[r2SCAN meta-GGA] cubic ScNiZnAl in F-43m: bulk modulus = 120 GPa
[r2SCAN meta-GGA] orthorhombic rubidium tetrafluoroaluminate (RbAlF4) in Pmmn: bulk modulus = 50 GPa
[r2SCAN meta-GGA] Ti2GeC MAX phase in P63/mmc: bulk modulus = 166 GPa; vs expt.: bulk modulus = 211 GPa (298 K, compression)
[r2SCAN meta-GGA] monoclinic LiHoW2O8 in P2/c: bulk modulus = 94 GPa
[DFT (PBEsol)] tetragonal Zn2SnSe4 in I-42m: bulk modulus = 36 GPa
[r2SCAN meta-GGA] cubic Ti8CN7 in Fm-3m: bulk modulus = 293 GPa
[r2SCAN meta-GGA] tetragonal Hf2Au in I4/mmm: bulk modulus = 144 GPa
[r2SCAN+U] BeTi16V7O40 in P1: bulk modulus = 179 GPa
[DFT (PBEsol)] orthorhombic Li5AgCu4 in Cmmm: bulk modulus = 47 GPa
[DFT (PBEsol)] orthorhombic CrMnB3 in Cmcm: bulk modulus = 305 GPa
[MACE-MPA-0 (machine-learned potential)] monoclinic AlGa3GeSb2Te in Cm: bulk modulus = 48 GPa
[r2SCAN meta-GGA] orthorhombic SnGeO4 in Cmmm: bulk modulus = 230 GPa
[r2SCAN+U] FePdO2 in R-3m: bulk modulus = 174 GPa
[MACE-MPA-0 (machine-learned potential)] tetragonal NiInGaTe4 in I-4: bulk modulus = 30 GPa
[r2SCAN meta-GGA] YPa3N4 in P4/nmm: bulk modulus = 215 GPa
[r2SCAN meta-GGA] orthorhombic La4RhSi3 in Pmm2: bulk modulus = 64 GPa